First-principles data

Na2WF4Cl2 [P4/mmm] | GGA-PBEsol (remark: doubtful: it relaxed to a cell whose proportions differ from the given one's by over 8%) | cell volume V (Z = 1) 168.1 Å³
Ag3Ga [P-6m2] | r²SCAN | cell volume V (4 atoms) 68.12 Å³